Simulation summary

Ag3IrF8 (C2, #5); DFT (r2SCAN); average Ag Bader charge: 0.94 e; average Ir Bader charge: 2.22 e; average F Bader charge: -0.63 e
Au2Cu (I4/mmm, #139); EAM (force field); minimum optical phonon frequency ω_min at the Γ point (imaginary modes negative): 77.36 1/cm
Fm-3m NaBr(100) grown on P63mc InN(11-20); r²SCAN+rVV10 with HSE06 band edges; valence band discontinuity ΔEv (positive if higher in the film): -1.92 eV; conduction band discontinuity ΔEc (positive if higher in the film): 2.73 eV
YZnSbO (P4/nmm, #129), at T = 300 K; DFT (r2SCAN); lattice contribution to the thermal conductivity: 2.7 W/mK; phonon thermal conductivity of the isotopically pure crystal: 2.7 W/mK; lattice thermal conductivity κL for 100 nm grains: 2.1 W/mK; phonon thermal diffusivity Dph: 1.4 mm²/s; CV per unit volume: 1.93 MJ/(m³ K); anharmonic phonon linewidth as a percentage of phonon frequency (weighted by heat capacity): 3.4
NbSeS (P-3m1), (0001) surface, another cut; r²SCAN+rVV10; surface energy γ: 0.2 J/m2
CeCuS2 (P21/c, #14); DFT (r2SCAN); saturation magnetisation μ_0M_s: 0.14 T
delafossite AgScO2, Ag self-interstitial (Ag_i), in equilibrium with the host's decomposition products; r²SCAN with HSE06 band edges; defect formation energy with EF halfway between the VBM and CBM: 2.33 eV
HZO (Pc, #7), Ta–vacancy defect pair (Ta_Hf–Va_Zr), alloy in an ordered configuration; DFT (r2SCAN) (remark: some electrons of Ta_Hf–v_Zr(-7) may be the host's own; Ta_Hf–v_Zr(-7) may not be converged; Ta_Hf–v_Zr can rearrange into a lower defect; some electrons of Ta_Hf(-3) may be the host's own; v_Zr can rearrange into a lower defect); complex binding energy (Ta_Hf (q = -3) + Va_Zr (q = -4) -> (Ta_Hf-Va_Zr) (q = -7), isolated defects minus complex): -0.90 eV
Ag3Zn13 (Amm2, #38); DFT (r2SCAN); real permittivity ε′ at 633 nm: -34; imaginary relative permittivity (2nk) at 633 nm: 15
K2SrSnTe4 (I-42m, #121), under uniaxial strain of +1.5% in the [100] direction, other dimensions fixed; DFT (r2SCAN); nearest-neighbor distance averaged over all atoms: 3.044 angstrom; minimum first-shell coordination distance d_min of K: 3.545 angstrom; maximum distance from K to its first-shell neighbors: 4.356 angstrom
Ti2VNi9 (P4/mmm); DFT (r2SCAN); real permittivity ε′ at 633 nm: 2.4; imaginary relative permittivity (2nk) at 633 nm: 52
Ba2PtAg (Amm2, #38); DFT (r2SCAN); orbital-resolved DOS at EF for Ba 5d (eV⁻¹ per Ba atom): 0.72; orbital-resolved DOS at EF for Pt 5d (eV⁻¹ per Pt atom): 0.13; orbital-resolved DOS at EF for Ag 4d (eV⁻¹ per Ag atom): 0.023
cesium hexachlorocerate(IV) (Fm-3m, #225); r²SCAN+rVV10; E_form: -2.4 eV/atom; vs expt.: Cs2CeCl6 (phase not stated): formation enthalpy -1974.1 kJ/mol (298 K)
magnesium selenate (Pnma, #62), electrons; HSE06 with spin–orbit coupling; highest power factor normalised by the relaxation time at 300 K: 3.0 ×10¹⁰ W/(m K² s); highest power factor normalised by the relaxation time at 600 K: 8.2 ×10¹⁰ W/(m K² s); highest power factor normalised by the relaxation time at 900 K: 15 ×10¹⁰ W/(m K² s)
w-aluminum nitride, Sc–Ti defect pair (Sc_Al–Ti_Al); hybrid DFT (HSE06); (+/0) donor level above the valence band: 3.54 eV; (+/0) donor level below the conduction band: 2.06 eV; (0/-) acceptor level above the valence band: 4.79 eV; (0/-) acceptor level below the conduction band: 0.80 eV
K6MgBr8 (Fm-3m, #225); DFT (r2SCAN); net magnetization: 0.0 Bohr magnetons per atom